Calculated properties

crystal, symmetry, case, functional, calculated E_g (direct) [eV]
KAgF6, R-3m, -, LDA, 1.456
RbSbF4, C2, on the lattice of CsSbF4, HSE06, 5.799
SnGeO4, Cmmm, -, mBEEF, 1.658
C6H4BrNO, P21/c, at 6 GPa, MGGAC, 2.997